Computed values

Within r2SCAN meta-GGA, Y$_{2}$NiZn [Fm-3m, No. 225] is found to have a formation energy of -0.33 eV per atom. SrGaAlTe$_{4}$ [P4/nbm, No. 125] was studied in PBEsol+D3, where its formation energy equals -0.81 eV per atom.